{"formula": "CrMo3B4", "sg": "Cm, #8", "xc": "PBEsol+DMFT", "linear specific heat coefficient γ [mJ/(mol K²)]": 12.808}